Simulation summary

rhombohedral Au₂In₃Sn [R3m] by r2SCAN meta-GGA => unit-cell volume (hexagonal axes) 434.2 Å³, number of formula units Z 3